- β-indium monoselenide (space group P6₃/mmc, no. 194): r2SCAN+rVV10 field gradient Vzz (In) -11.9 ×10²¹ V/m², field gradient's asymmetry (In) 0.00, quadrupole coupling size (In) 222 MHz, highest NQR line (In) 37.0 MHz, field gradient Vzz (Se) -6.84 ×10²¹ V/m², field gradient's asymmetry (Se) 0.00
- Cs₂BaInBr₅ (space group Cmc2₁, no. 36): r2SCAN+rVV10 field gradient Vzz (Ba) 4.24 ×10²¹ V/m², field gradient's asymmetry (Ba) 0.66, quadrupole coupling size (Ba) 24.2 MHz, highest NQR line (Ba) 12.9 MHz, field gradient Vzz (In) -5.79 ×10²¹ V/m², field gradient's asymmetry (In) 0.04
- BaSr₂WO₆ (space group P2₁/c, no. 14): r²SCAN field gradient Vzz (Ba) -16.3 ×10²¹ V/m², field gradient's asymmetry (Ba) 0.35, quadrupole coupling size (Ba) 93.1 MHz, highest NQR line (Ba) 47.5 MHz, field gradient Vzz (Sr) -6.60 ×10²¹ V/m², field gradient's asymmetry (Sr) 0.88
- Y₂RhPt (space group P4/mmm, no. 123): r²SCAN field gradient Vzz (Y) -0.53 ×10²¹ V/m², field gradient's asymmetry (Y) 0.00, field gradient's asymmetry (Rh) 0.00
- Fe₂CoAlC (space group P4/mmm, no. 123): r²SCAN field gradient Vzz (Al) 0.48 ×10²¹ V/m², field gradient's asymmetry (Al) 0.67, quadrupole coupling size (Al) 1.72 MHz, highest NQR line (Al) 0.480 MHz, field gradient Vzz (C) 0.33 ×10²¹ V/m², field gradient's asymmetry (C) 0.73
- strontium phosphate (Sr₃(PO₄)₂) (space group P2₁/c, no. 14): r²SCAN field gradient Vzz (P) -0.73 ×10²¹ V/m², field gradient's asymmetry (P) 0.79
- PbMo₃O₆(PO₄)₂ (space group P2₁/m, no. 11): r2SCAN+U field gradient Vzz (Pb) -5.44 ×10²¹ V/m², field gradient's asymmetry (Pb) 0.39
- Y₁₀Al₃Sb₃ (space group P-62m, no. 189): r²SCAN field gradient Vzz (Al) 2.08 ×10²¹ V/m², field gradient's asymmetry (Al) 0.19, quadrupole coupling size (Al) 7.37 MHz, highest NQR line (Al) 2.19 MHz, field gradient Vzz (Sb) 10.1 ×10²¹ V/m², field gradient's asymmetry (Sb) 0.26
- Sr2TaVO6 (space group I4/m): r2SCAN+U field gradient Vzz (Sr) -2.54 ×10²¹ V/m², field gradient's asymmetry (Sr) 0.00, quadrupole coupling size (Sr) 18.8 MHz, highest NQR line (Sr) 3.13 MHz, field gradient Vzz (Ta) -4.17 ×10²¹ V/m², field gradient's asymmetry (Ta) 0.00
- SrPdAuIn₂ (space group P4/nmm, no. 129): r²SCAN field gradient Vzz (Sr) 0.58 ×10²¹ V/m², field gradient's asymmetry (Sr) 0.00, quadrupole coupling size (Sr) 4.28 MHz, highest NQR line (Sr) 0.714 MHz, field gradient Vzz (Pd) 5.87 ×10²¹ V/m², field gradient's asymmetry (Pd) 0.00
- CsRb3Zn2Pb2 (space group Pm): r²SCAN field gradient Vzz (Cs) -3.95 ×10²¹ V/m², field gradient's asymmetry (Cs) 0.17, quadrupole coupling size (Cs) 0.328 MHz, highest NQR line (Cs) 0.070 MHz, field gradient Vzz (Zn) -11.7 ×10²¹ V/m², field gradient's asymmetry (Zn) 0.35
- Zr₈Sn (space group I4/mmm, no. 139): r²SCAN field gradient Vzz (Sn) -3.91 ×10²¹ V/m², field gradient's asymmetry (Sn) 0.00
- Rb2USe2Br2 (space group I4/mmm): r2SCAN+rVV10 field gradient Vzz (Br) 6.83 ×10²¹ V/m², field gradient's asymmetry (Br) 0.00, quadrupole coupling size (Br) 51.0 MHz, highest NQR line (Br) 25.5 MHz
- Y₂H₂S (space group P-3m1, no. 164): r²SCAN field gradient Vzz (S) 0.24 ×10²¹ V/m², field gradient's asymmetry (S) 0.00, quadrupole coupling size (S) 0.403 MHz, highest NQR line (S) 0.201 MHz
- SrMgAu₁₀ (space group Pmmm, no. 47): r²SCAN field gradient Vzz (Sr) 4.22 ×10²¹ V/m², field gradient's asymmetry (Sr) 0.71, quadrupole coupling size (Sr) 31.1 MHz, highest NQR line (Sr) 4.97 MHz, field gradient Vzz (Mg) 2.02 ×10²¹ V/m², field gradient's asymmetry (Mg) 0.50
- FeRh2Cu (space group P4/mmm): r²SCAN field gradient Vzz (Fe) 0.45 ×10²¹ V/m², field gradient's asymmetry (Fe) 0.00, field gradient Vzz (Rh) 2.67 ×10²¹ V/m², field gradient's asymmetry (Rh) 0.00, field gradient Vzz (Cu) 1.72 ×10²¹ V/m², field gradient's asymmetry (Cu) 0.00
- LaMnCuP₂ (space group I-4m2, no. 119): r²SCAN field gradient Vzz (La) 1.19 ×10²¹ V/m², field gradient's asymmetry (La) 0.06, quadrupole coupling size (La) 5.93 MHz, highest NQR line (La) 1.27 MHz, field gradient Vzz (Mn) 0.89 ×10²¹ V/m², field gradient's asymmetry (Mn) 0.07